We ran PET-MAD-S 1.6+D3(BJ) (machine-learned potential) on RbClF₂ [C2/m, No. 12] and found that its unit cell volume (8 atoms) is 184.3 Å³.
We ran DFT (PBE) on ZrTaSi [P4/nmm] and found that its unit cell volume is 109.7 Å³, its number of formula units Z is 2 and its volume per atom is 18.28 Å³.
When ordered GaSb₀.₈₇₅As₀.₁₂₅ [F-43m, No. 216] is calculated with r2SCAN+rVV10, the unit cell volume (64 atoms) is 1772 Å³ and the volume per atom is 27.69 Å³.
When Ba₄Sc₃TcO₁₂ [Im-3m, No. 229] is calculated with DFT (r2SCAN), the unit cell volume is 560.4 Å³ and the number of atoms in the cell is 40.